Simulation summary

| crystal | symmetry | case | method | r2SCAN+rVV10 work of adhesion to MgO(001) [J m⁻²] | wetting ratio Wad/2γ with MgO(001) (r²SCAN+rVV10) | excess energy per unit area of the interface with MgO(001) (r²SCAN with rVV10 nonlocal correlation) [J m⁻²] |
|---|---|---|---|---|---|---|
| Sc3SbTe2 | No. 166 | partner: MgO(001) | r2SCAN+rVV10 | 0.24 | 0.14 | 1.85 |